First-principles data

When Be3ZnSe4 [R3m] is calculated with MACE-MPA-0+D3(BJ) (machine-learned potential), the conventional cell volume (hexagonal axes, Z = 3) is 442.1 Å³ and the volume per atom is 18.42 Å³.